We ran r2SCAN+rVV10 with HSE06 band edges on La on Ba's site in BaThBr6 (Pmma) (remark: further charges may be stable; Its formation energy is below zero at every Fermi level, so either the crystal takes up this defect in bulk, or a competing phase that would limit it isn't listed) and found that its zero-phonon line for hole capture in charge state 0 is 3.22 eV, its reorganization energy for hole capture by the q = 0 defect is 0.57 eV, its mean energy of the phonons coupled to hole capture by a centre of charge 0 is 18 meV, its lower limit on the Huang–Rhys factor for hole capture by a center of charge 0 is 32.6, its ΔEb (classical, nonradiative hole capture, q = 0) is 3.04 eV and its emission maximum assuming radiative hole capture by a center of charge 0 is 2.65 eV.

When an O vacancy in Y₄Si₂O₇S₃ (I4₁/amd, #141) (32i position, fractional coordinates 0.12, 0.11, 0.04) is calculated with r2SCAN with HSE06 band edges (remark: further charges may be stable), the zero-phonon line for hole capture in charge state +1 is 1.96 eV.

When S on the F site in α-AlF₃ (R3̄c, #167) is calculated with r2SCAN with HSE06 band edges (remark: further charges may be stable), the zero-phonon line for hole capture in charge state -1 is 6.50 eV, the reorganization energy for hole capture by the q = -1 defect is 1.47 eV, the mean energy of the phonons coupled to hole capture by a centre of charge -1 is 70 meV, the lower limit on the Huang–Rhys factor for hole capture by a center of charge -1 is 21.0, the ΔEb (classical, nonradiative hole capture, q = -1) is 4.31 eV and the emission maximum assuming radiative hole capture by a center of charge -1 is 5.03 eV.

We ran r2SCAN with HSE06 band edges on Sn on the Bi site in mullite-type Bi₂Al₄O₉ and found that its zero-phonon line for hole capture in charge state -1 is 2.16 eV, its reorganization energy for hole capture by the q = -1 defect is 0.87 eV, its mean energy of the phonons coupled to hole capture by a centre of charge -1 is 53 meV, its lower limit on the Huang–Rhys factor for hole capture by a center of charge -1 is 16.3, its ΔEb (classical, nonradiative hole capture, q = -1) is 0.47 eV and its emission maximum assuming radiative hole capture by a center of charge -1 is 1.28 eV.

We ran r2SCAN with HSE06 band edges on F on S's site in HoCuS2 (Pnma) (site 4c at 0.3 0.25 0.26) and found that its zero-phonon line for hole capture in charge state -1 is 2.12 eV, its reorganization energy for hole capture by the q = -1 defect is 0.68 eV, its mean energy of the phonons coupled to hole capture by a centre of charge -1 is 24 meV, its lower limit on the Huang–Rhys factor for hole capture by a center of charge -1 is 28.3, its ΔEb (classical, nonradiative hole capture, q = -1) is 0.76 eV and its emission maximum assuming radiative hole capture by a center of charge -1 is 1.44 eV.

We ran r2SCAN with HSE06 band edges on As on the O site in t-ZrO₂ (remark: further charges may be stable) and found that its zero-phonon line for hole capture in charge state -1 is 3.17 eV, its mean energy of the phonons coupled to hole capture by a centre of charge -1 is 52 meV, its emission maximum assuming radiative hole capture by a center of charge -1 is 2.19 eV and its luminescence band width at 300 K for capture of a hole by the defect with charge -1 is 0.61 eV.

We ran r2SCAN with HSE06 band edges on a Pb vacancy in lead titanium oxide (PbTiO₃) (C2/c, #15) (remark: further charges may be stable) and found that its ZPL of the conduction-band-to-defect transition (initial charge state +2) is 2.59 eV and its lattice relaxation energy for electron capture by the +2 charge state is 2.08 eV.

We ran r2SCAN with HSE06 band edges on Ru vacancy in RuPSe (P21/c) (remark: further charges may be stable) and found that its ZPL of the conduction-band-to-defect transition (initial charge state +1) is 0.41 eV, its lattice relaxation energy for electron capture by the +1 charge state is 0.11 eV, its mean phonon energy ħω for electron capture at q = +1 is 29 meV, its Huang–Rhys factor (lower bound) for electron capture in the +1 charge state is 3.7, its classical barrier for electron capture by multiphonon emission at a center of charge +1 is 0.22 eV and its peak emission energy Eem for electron capture at charge +1 (if radiative) is 0.31 eV.

We ran r2SCAN with HSE06 band edges on Cl on the O site in brannerite-type MgV₂O₆ (4i position, fractional coordinates 0.35, 0, 0.89) and found that its zero-phonon line for hole capture in charge state 0 is 2.65 eV, its reorganization energy for hole capture by the q = 0 defect is 0.48 eV, its mean energy of the phonons coupled to hole capture by a centre of charge 0 is 92 meV, its lower limit on the Huang–Rhys factor for hole capture by a center of charge 0 is 5.2, its ΔEb (classical, nonradiative hole capture, q = 0) is 2.46 eV and its emission maximum assuming radiative hole capture by a center of charge 0 is 2.17 eV.

When S on O's site in HfZrO4 (P21) (site 2a at 0.43 0.14 0.37) is calculated with r2SCAN with HSE06 band edges (remark: further charges may be stable), the ZPL of the conduction-band-to-defect transition (initial charge state +2) is 3.56 eV, the lattice relaxation energy for electron capture by the +2 charge state is 2.60 eV, the mean phonon energy ħω for electron capture at q = +2 is 43 meV, the Huang–Rhys factor (lower bound) for electron capture in the +2 charge state is 60.6, the classical barrier for electron capture by multiphonon emission at a center of charge +2 is 0.09 eV and the peak emission energy Eem for electron capture at charge +2 (if radiative) is 0.96 eV.

We ran r2SCAN with HSE06 band edges on interstitial H in wolframite InNbO₄ (remark: further charges may be stable) and found that its zero-phonon line for hole capture in charge state 0 is 4.15 eV, its reorganization energy for hole capture by the q = 0 defect is 0.81 eV, its mean energy of the phonons coupled to hole capture by a centre of charge 0 is 80 meV, its lower limit on the Huang–Rhys factor for hole capture by a center of charge 0 is 10.1, its ΔEb (classical, nonradiative hole capture, q = 0) is 3.45 eV and its emission maximum assuming radiative hole capture by a center of charge 0 is 3.34 eV.

When a Ca vacancy in niocalite (Ca₇NbSi₄O₁₇F) (Wyckoff position 2a (0, 0.12, 0)) is calculated with r2SCAN with HSE06 band edges, the ZPL of the conduction-band-to-defect transition (initial charge state -1) is 3.42 eV, the lattice relaxation energy for electron capture by the -1 charge state is 1.35 eV, the mean phonon energy ħω for electron capture at q = -1 is 73 meV, the Huang–Rhys factor (lower bound) for electron capture in the -1 charge state is 18.5, the classical barrier for electron capture by multiphonon emission at a center of charge -1 is 0.79 eV and the peak emission energy Eem for electron capture at charge -1 (if radiative) is 2.07 eV.

We ran r2SCAN with HSE06 band edges on Y vacancy in Y6TeO12 (R-3) (remark: further charges may be stable) and found that its ZPL of the conduction-band-to-defect transition (initial charge state -2) is 2.55 eV, its lattice relaxation energy for electron capture by the -2 charge state is 1.39 eV, its mean phonon energy ħω for electron capture at q = -2 is 48 meV, its Huang–Rhys factor (lower bound) for electron capture in the -2 charge state is 28.8, its classical barrier for electron capture by multiphonon emission at a center of charge -2 is 0.24 eV and its peak emission energy Eem for electron capture at charge -2 (if radiative) is 1.16 eV.

When N on S's site in Mg2CdZnS4 (I-42m) is calculated with r2SCAN with HSE06 band edges, the ZPL of the conduction-band-to-defect transition (initial charge state 0) is 2.35 eV, the lattice relaxation energy for electron capture by the 0 charge state is 0.54 eV, the mean phonon energy ħω for electron capture at q = 0 is 40 meV, the Huang–Rhys factor (lower bound) for electron capture in the 0 charge state is 13.5, the classical barrier for electron capture by multiphonon emission at a center of charge 0 is 1.53 eV and the peak emission energy Eem for electron capture at charge 0 (if radiative) is 1.81 eV.

When interstitial Ru in zinc-blende GaAs (F-43m) is calculated with r2SCAN with HSE06 band edges, the ZPL of the conduction-band-to-defect transition (initial charge state +2) is 1.11 eV, the lattice relaxation energy for electron capture by the +2 charge state is 0.16 eV, the mean phonon energy ħω for electron capture at q = +2 is 22 meV, the Huang–Rhys factor (lower bound) for electron capture in the +2 charge state is 7.1, the classical barrier for electron capture by multiphonon emission at a center of charge +2 is 1.45 eV and the peak emission energy Eem for electron capture at charge +2 (if radiative) is 0.95 eV.